BeIBr (space group P3m1, no. 156) / rev-vdW-DF2 / unit cell volume: 81.93 Å³ / number of atoms in the cell: 3